Computed values

- YZnAsS [R-3m, #166]: r²SCAN+SOC r2SCAN gap with the coupling 0.50 eV
- Cs2RbTl3Br6 [C2/m]: r²SCAN+SOC r2SCAN gap with the coupling 3.35 eV
- MgH2P2O7 [C2/c]: r²SCAN+SOC r2SCAN gap with the coupling 6.73 eV
- K3Zn2SnF9 [P-3m1, #164]: r²SCAN+SOC r2SCAN gap with the coupling 3.54 eV
- AlC4N2H4Br3 [C2/c]: r²SCAN+SOC r2SCAN gap with the coupling 2.67 eV
- Tl2RaBr8 [C2/m]: r²SCAN+SOC r2SCAN gap with the coupling 1.70 eV
- Ca2Mg2As3 [C2/m, #12]: r²SCAN+SOC r2SCAN gap with the coupling 0.73 eV
- KSn3As3 [Pnma, #62]: r²SCAN+SOC r2SCAN gap with the coupling 0.66 eV
- ZnGe2Cl6 [C2/c, #15]: r²SCAN+SOC r2SCAN gap with the coupling 3.39 eV
- HgTl2Te [R-3m, #166]: r²SCAN+SOC r2SCAN gap with the coupling 0.00 eV
- K(HF)(H2PO4) [P2_1/c, #14]: r²SCAN+SOC r2SCAN gap with the coupling 6.54 eV
- ZnC8O4F4·4H2O [P-1, #2]: r²SCAN+SOC r2SCAN gap with the coupling 3.55 eV
- Ba4Te3F2 [C2/m, #12]: r²SCAN+SOC r2SCAN gap with the coupling 1.91 eV
- SrYAgS3 [Cmcm, #63]: r²SCAN+SOC r2SCAN gap with the coupling 2.11 eV
- moctezumite (PbUTe2O8): r²SCAN+SOC r2SCAN gap with the coupling 1.91 eV
- antiperovskite Ca3PbO [Pm-3m, #221]: r²SCAN+SOC r2SCAN gap with the coupling 0.00 eV
- Li2B2S7 [C2/c, #15]: r²SCAN+SOC r2SCAN gap with the coupling 2.42 eV
- RbAuGeS3 [C2/m, #12]: r²SCAN+SOC r2SCAN gap with the coupling 1.78 eV
- Cs2CaGeI6 [P4/mmm, #123]: r²SCAN+SOC r2SCAN gap with the coupling 1.07 eV
- Rb2CdGeCl6 [Fm-3m, #225]: r²SCAN+SOC r2SCAN gap with the coupling 2.08 eV
- TlAs2O6 [P-31m, #162]: r²SCAN+SOC r2SCAN gap with the coupling 1.51 eV
- Hf2ZrNi4Sb4 [I-42m, #121]: r²SCAN+SOC r2SCAN gap with the coupling 0.80 eV
- BaSn2F6 [C2/c, #15]: r²SCAN+SOC r2SCAN gap with the coupling 4.24 eV
- NaAgZnCl4 [Imma, #74]: r²SCAN+SOC r2SCAN gap with the coupling 2.82 eV